Simulation summary

LaNa$_{2}$SiO$_{4}$F (space group I4/mcm) / DFT (PBEsol) / unit cell volume 428.4 Å³ / number of formula units Z 4
InAt$_{3}$ (space group C2/m) / DFT-LDA / unit cell volume (Z = 4) 651.3 Å³